Simulation summary

Formula	Space group	Theory	Remark	Result
UAsSe	P4/nmm	PBEsol+SOC	-	total magnetic moment 1.72 μB per formula unit
Sc2ZrCo	Cmcm	r2SCAN	-	magnetic moment per formula unit 0.00 μB
BaCuF4	Cmc21	r2SCAN	-	total magnetic moment 0.00 μB/formula unit
La3GeSi	Pmmn	r2SCAN	-	net moment 0.93 μB/formula unit
GaAsO4	P21/c	r2SCAN+rVV10	-	magnetic moment per formula unit 0.00 μB
YMo	C2/m	r2SCAN	the magnetic order is undecided	total spin moment per formula unit 0.1 μB
Hf6FeAl2	P-62m	r2SCAN	-	total magnetic moment per formula unit 0.00 μB
Ca6Mg23	Fm-3m	PBEsol	-	magnetic moment per formula unit 0.00 μB